When AgCd2AlS4 (Aem2) is calculated with r2SCAN, the energy per atom referenced to the I-42m atomic arrangement is 41.90 meV per atom. When tetragonal Mg2SnSiN4 (I-4, No. 82) is calculated with PBEsol, the energy per atom referenced to the I-42m atomic arrangement is -25.52 meV per atom.